According to r2SCAN, tetragonal Al<sub>3</sub>PSb<sub>2</sub> in I-4m2, no. 119 (+1% biaxial strain in the (110) plane) has a strain component in the direction normal to (110) of -0.950 %.